Computed values

[PBEsol] SrC2 (strontium carbide) (P2, #3): magnetic moment per formula unit = 0.00 μB
[r2SCAN] F8Ni2TlY (I422, #97) (remark: another spin order may be lower): net moment per formula unit = 4.00 μB
[r2SCAN] GaIr2Mg2 (I4/mmm, #139): total magnetic moment = 0.00 μB/formula unit
[LDA] CdFeIr2 (Fm-3m, #225) (remark: another spin order may be lower): total spin moment per formula unit = 4.20 μB
[optB88-vdW] GdH2NO5 (P21, #4) (remark: in its own antiferromagnetic order): net moment = 0.00 μB/formula unit
[TM] Co2FeZn (Fm-3m, #225): total spin moment = 4.90 μB per formula unit
[PBEsol] 2H-NbS2 (P63/mmc): total magnetic moment per formula unit = 0.00 μB
[r²SCAN+rVV10] BiFSn2 (P3m1, #156): total spin moment = 0.00 μB per formula unit